{"formula": "Cd2BeO3", "sg": "Cmc2_1", "case": "cadmium-site vanadium", "xc": "r2SCAN with HSE06 band edges", "remark": "further charges may be stable", "(3+/2+) triple donor level above the valence band [eV]": 1.20}
{"formula": "TbMg2", "sg": "P6_3/mmc", "xc": "r²SCAN", "lightness (L*)": 75, "color coordinate a*": 5, "b*": -5, "colour coordinate C* (CIELAB)": 7}
{"formula": "Fe2CoAl", "sg": "P4mm", "xc": "r²SCAN", "net magnetic moment μ [μB/atom]": 0.00}
{"formula": "Cs7Cu7O12(O2)2(001) surface", "sg": "C2/m", "xc": "r2SCAN+U", "surface energy σ [J/m²]": 0.17}
{"formula": "Mg2Cu3Al", "sg": "P6_3/mmc", "xc": "r²SCAN", "interband imaginary permittivity ε″ at 3 eV": 10, "interband imaginary permittivity ε″ at 5 eV": 4.5}
{"formula": "La2Ru2GeSi", "sg": "P4mm", "case": "neutral interstitial ruthenium (Ru(i)), 24-atom supercell, referenced to the pure elements", "xc": "optB88-vdW", "remark": "doubtful: it includes the strain energy of another functional's geometry", "ΔE_f [eV]": 1.56}
{"formula": "Cs2GeCl5I", "sg": "I4mm", "xc": "N12", "lowest zone-center optical phonon frequency (negative if imaginary) [cm-1]": -28.68, "orientationally averaged electronic relative permittivity ε_r,∞": 2.922, "mean long-wavelength refractive index": 1.709}
{"formula": "Rb3SbF6", "sg": "R3", "case": "ε_biax = -2% in the (0001) plane", "xc": "HSE06", "strain along the (0001) plane normal [%]": 2.419}
{"formula": "non-crystalline Si-La-Mg-O-N (cation ratio Si:La:Mg = 56:29:15, N/(N+O) = 0.34)", "xc": "a learned potential", "density [g/cm3]": 4.105, "atomic number density [atoms/nm³]": 74.089, "cation coordination number (average)": 5.061}
{"formula": "Mg3Pt5", "sg": "Cmmm", "xc": "r²SCAN", "reflectivity (450 nm) [%]": 60, "reflectivity (550 nm) [%]": 58, "reflectivity (633 nm) [%]": 60, "reflectivity (650 nm) [%]": 60}
{"formula": "MgZnSn2As4", "sg": "I-4", "xc": "r2SCAN+rVV10", "elastic stiffness constant C11 [GPa]": 83.4, "elastic stiffness constant C12 [GPa]": 47.0, "elastic stiffness constant C13 [GPa]": 47.1, "elastic stiffness constant C33 [GPa]": 86.5, "elastic stiffness constant C44 [GPa]": 39.3, "elastic stiffness constant C66 [GPa]": 38.7}
{"formula": "NaLa3SiS7", "sg": "P6_3", "xc": "r²SCAN", "formation energy from the elements [eV atom⁻¹]": -2.00}
{"formula": "SrMg2Ag4", "sg": "I4/mmm", "xc": "r2SCAN+rVV10", "remark": "doubtful", "DOS within ~0.2 eV of E_F [states/eV per atom]": 0.325}
{"formula": "C14H18Co2N2O14", "sg": "P-1", "xc": "r2SCAN+U+rVV10", "hole effective mass at 2 degrees from the crystallographic a direction [mₑ]": 10, "m_h* (18° from b*) [mₑ]": 35}
{"formula": "AgScTe2", "sg": "P-42_1m", "case": "300 K", "xc": "r2SCAN+rVV10", "frequency below which phonons contribute 50% of κ_L [cm-1]": 27, "frequency below which phonons contribute 90% of κ_L [cm-1]": 115}
{"formula": "Sn3CdS4", "sg": "Pm-3m", "case": "on the lattice of Sn3ZnS4", "xc": "LDA", "bulk elastic modulus [GPa]": 81}
{"formula": "Rb2AgAcBr6", "sg": "P2_1/c", "xc": "r2SCAN+rVV10", "formation energy from the elements [eV atom⁻¹]": -1.80}
{"formula": "La5InTe8", "sg": "I-4", "xc": "r2SCAN+rVV10 and r2SCAN", "remark": "signs depend on the cell's orientation", "piezoelectric tensor component e14 [C/m²]": -0.27, "piezoelectric tensor component e15 [C/m²]": -0.13, "piezoelectric tensor component e31 [C/m²]": -0.01, "piezoelectric tensor component e36 [C/m²]": -0.24}
{"formula": "Y2ZnTe", "sg": "R-3m", "xc": "r2SCAN+rVV10", "ρλ along the worst axis [×10⁻¹⁶ Ω m²]": 30.1}
{"formula": "Mg2RhIn", "sg": "P6_3/mmc", "xc": "r²SCAN", "G [GPa]": 25.4, "Young's modulus of elasticity [GPa]": 69.2, "Poisson's coefficient ν": 0.36, "density [g/cm3]": 5.75, "bulk modulus [GPa]": 81.8, "A_U": 0.93}
{"formula": "Y3Cu2Zn", "sg": "P4/mmm", "xc": "r²SCAN", "minimum Y–Cu interatomic distance [Å]": 2.99, "minimum Y–Zn interatomic distance [Å]": 3.06}
{"formula": "Zr2ON2", "sg": "Cc", "xc": "r2SCAN shifted to the HSE06 gap", "zero-frequency electronic refractive index": 2.62, "ε_∞": 6.86, "refractive index n (λ = 589 nm)": 2.77, "Δn (long-wavelength limit)": 0.179, "birefringence Δn at 589 nm": 0.218, "Abbe no.": 13}
{"formula": "Sr2AuAl", "sg": "R3m", "xc": "GGA-PBEsol", "bulk resistivity at room temperature [μΩ cm]": 38.8}
{"formula": "NiVTe2", "sg": "Pmna", "xc": "r2SCAN+rVV10", "sliding barrier ΔE_slide [meV Å⁻²]": 4.48, "interlayer slip barrier (harder-to-shear interface if there are two) [meV Å⁻²]": 4.48}
{"formula": "FeWCl5", "sg": "C2/c", "xc": "r2SCAN+U+rVV10", "K/G": 2.40, "compressional wave velocity [km/s]": 2.76, "transverse wave speed c_T [km/s]": 1.43, "average speed of sound [km/s]": 1.60, "Debye characteristic temperature [K]": 167, "theoretical minimum κ_L [W/m·K]": 0.38}
{"formula": "MnAu3In", "sg": "P2_1/m", "xc": "r²SCAN", "main component V_zz of the EFG tensor at Mn [×10²¹ V/m²]": -1.13, "Mn-site field-gradient asymmetry parameter": 0.04, "magnitude of the Mn quadrupole coupling constant [MHz]": 9.02, "highest NQR transition frequency for Mn [MHz]": 2.71, "main component V_zz of the EFG tensor at In [×10²¹ V/m²]": -1.08, "In-site field-gradient asymmetry parameter": 0.34}
{"formula": "Na2CdSiO4", "sg": "I-4", "xc": "r²SCAN", "mean Bader atomic volume of sodium [Å³]": 9.0, "mean Bader atomic volume of cadmium [Å³]": 18.0, "mean Bader atomic volume of silicon [Å³]": 2.9, "mean Bader atomic volume of oxygen [Å³]": 17.6}
{"formula": "Ca6Au5Ga", "sg": "Immm", "xc": "r²SCAN", "interband imaginary permittivity ε″ at 0.5 eV": 94, "interband imaginary permittivity ε″ at 0.75 eV": 39, "interband imaginary permittivity ε″ at 1 eV": 15, "interband imaginary permittivity ε″ at 1.25 eV": 8.3, "interband imaginary permittivity ε″ at 1.5 eV": 5.0, "interband imaginary permittivity ε″ at 2 eV": 3.0}
{"formula": "Sc5Ru4Al", "sg": "P4/mmm", "xc": "r²SCAN", "real part of the dielectric function at 633 nm": 6.4, "imaginary part of the dielectric constant at a wavelength of 633 nm": 13}
{"formula": "La2CuAu2", "sg": "C2/m", "xc": "r²SCAN", "elastic stiffness constant C11 [GPa]": 71.8, "elastic stiffness constant C12 [GPa]": 63.2, "elastic stiffness constant C13 [GPa]": 54.4, "elastic stiffness constant C22 [GPa]": 89.0, "elastic stiffness constant C23 [GPa]": 65.0, "elastic stiffness constant C33 [GPa]": 77.0}
{"formula": "NaSbH2Cl8", "sg": "C2/m", "xc": "r2SCAN+rVV10", "b-axis hole mass m_h,b [mₑ]": 4.3, "effective mass of holes in the [101] direction [mₑ]": 6.9, "hole effective mass at 15° from [10−1] [mₑ]": 8.7}
{"formula": "TaPd6Al", "sg": "P4/mmm", "case": "uniaxial strain ∥ [001]: +2%, transverse dimensions constant", "xc": "HSE06", "DOS within ~0.2 eV of E_F [states/eV per atom]": 0.106}